DFT results

Compound  Space group  Case  Theory  Remark  Result
Na2PtC2  P-3m1  holes  HSE06 + spin-orbit coupling  -  maximum PF/τ at 300 K 46 ×10¹⁰ W/(m K² s); maximum PF/τ at 600 K 98 ×10¹⁰ W/(m K² s); maximum PF/τ at 900 K 130 ×10¹⁰ W/(m K² s)
Nd10In3Te3  P-62m  -  DFT-r2SCAN  4f moments left out; the magnetic order is undecided  largest local moment 0.15 μ_B; volume magnetization μ0M 0.00 T; magnitude of the spin polarisation P at the Fermi energy 0.00 %; FM stabilisation energy against the most favourable competing order -1 meV per magnetic atom
monoclinic Sr8IrGa2  C2/m  -  DFT-r2SCAN  -  calculated Eg (with SOC) 0.00 eV
tetragonal Cs2PuO4  I4/mmm  -  r2SCAN shifted to the HSE06 gap  -  refractive index for 589 nm light polarised normal to the c axis 2.03; nc(589 nm) 1.99
TeF6  R-3  (2-1-13) surface  r2SCAN+rVV10  -  surface energy γ 0.13 J/m2
monoclinic Sc2CrC2  C2/m  -  PBEsol+DMFT  -  maximum PM-phase persistent d-shell moment 0.297 μ_B; largest equal-time local magnetic moment of any d shell 1.861 μ_B; ratio of the quasiparticle effective mass to the band mass 1.160
orthorhombic TaNiB2  Pnma  -  DFT-r2SCAN  without LO-TO splitting  maximum zone-center phonon frequency (no LO-TO splitting) 758 cm^-1
tetragonal YNi2GeAs  I4mm  -  rSCAN  -  density of states N(E) averaged over approximately EF ± 0.2 eV 0.435 states/eV per atom
AgCu2InS4  I-42m  -  DFT-r2SCAN  -  dNN(Cu–S) 2.27 angstrom; dNN(Ag–S) 2.48 angstrom; dNN(In–S) 2.48 angstrom
tetragonal CsRbCd2P2  P4mm  -  DFT-r2SCAN  -  lowest zone-center optical phonon frequency (negative if imaginary) 60.51 cm^-1
orthorhombic MnPd2  Pnma  -  DFT-r2SCAN  -  Wulff shape elongation 1.01; flatness of the equilibrium crystal shape 1.01; proportion of the equilibrium particle surface occupied by the dominant facet type 31 %; mean surface energy of the equilibrium morphology 1.63 J/m2; formation energy of a 5 nm nanoparticle -0.261 eV/atom; equilibrium crystal shape (ECS) sphericity Ψ 0.94
orthorhombic ordered Mg0.25Zn0.75O  Pmn21  -  DFT-r2SCAN  -  electron density-of-states effective mass 0.26 m₀; effective density of states for electrons at T = 300 K 3.4e+18 cm⁻³; energy separation to the next conduction band 4.16 eV; mh* 2.6 m₀; hole DOS mass mdh 3.7 m₀; 300 K effective density of valence-band states NV 1.8e+20 cm⁻³